First-principles data

Formula; Space group; Case; Method; Remark; Result
HfSiSe; P4/nmm; holes; HSE06 + spin-orbit coupling; -; Seebeck coefficient at 600 K (doping 1e+20 per cm³) -5 μV/K
Ca2ZnP2; Cmc21; electrons; r2SCAN + spin-orbit coupling; -; "Seebeck coefficient at 600 K (doping 1e+18 per cm³) -512 μV/K; Seebeck coefficient at 600 K (doping 1e+19 per cm³) -317 μV/K; Seebeck coefficient at 600 K (doping 1e+20 per cm³) -144 μV/K; Seebeck coefficient at 600 K (doping 1e+21 per cm³) -71 μV/K"
Cu2ZnSnS4; Pmn21; holes; HSE06 + spin-orbit coupling; -; "Seebeck coefficient at 600 K (doping 1e+18 per cm³) 632 μV/K; Seebeck coefficient at 600 K (doping 1e+19 per cm³) 436 μV/K; Seebeck coefficient at 600 K (doping 1e+20 per cm³) 252 μV/K; Seebeck coefficient at 600 K (doping 1e+21 per cm³) 113 μV/K"
sulvanite-type VCu3Te4; P-43m, No. 215; holes; r2SCAN + spin-orbit coupling; The undoped crystal's own electrons and holes change the coefficient by 10 μV/K or more up to 10¹⁸ per cm³ at 600 K and up to 10¹⁹ at 900 K, and the second set's often at heavier doping and lower temperature too. Those values hang on the gap, and on giving electrons and holes the same relaxation time. r2SCAN usually makes a gap too narrow. HSE06 gives these bands a gap of 1.00 eV; "Seebeck coefficient at 600 K (doping 1e+18 per cm³) 508 μV/K; Seebeck coefficient at 600 K (doping 1e+19 per cm³) 370 μV/K; Seebeck coefficient at 600 K (doping 1e+20 per cm³) 191 μV/K; Seebeck coefficient at 600 K (doping 1e+21 per cm³) 77 μV/K"
strontium lanthanum tungsten oxide SrLa2WO7; P21/c, No. 14; n-type carriers; r2SCAN + spin-orbit coupling; The electrons are so heavy that they may hop rather than move in bands, which the calculation assumes; "Seebeck coefficient at 600 K (doping 1e+18 per cm³) -789 μV/K; Seebeck coefficient at 600 K (doping 1e+19 per cm³) -590 μV/K; Seebeck coefficient at 600 K (doping 1e+20 per cm³) -392 μV/K; Seebeck coefficient at 600 K (doping 1e+21 per cm³) -197 μV/K"
Ba2SrGa2As4; C2/m; holes; HSE06 + spin-orbit coupling; -; "Seebeck coefficient at 600 K (doping 1e+18 per cm³) 88 μV/K; Seebeck coefficient at 600 K (doping 1e+19 per cm³) 383 μV/K; Seebeck coefficient at 600 K (doping 1e+20 per cm³) 214 μV/K; Seebeck coefficient at 600 K (doping 1e+21 per cm³) 69 μV/K"
Sm-Mg-Tl compound SmMgTl; P-62m, No. 189; n-type carriers; DFT-HSE06; -; "Seebeck coefficient at 600 K (doping 1e+18 per cm³) -23 μV/K; Seebeck coefficient at 600 K (doping 1e+19 per cm³) -23 μV/K; Seebeck coefficient at 600 K (doping 1e+20 per cm³) -26 μV/K; Seebeck coefficient at 600 K (doping 1e+21 per cm³) -39 μV/K"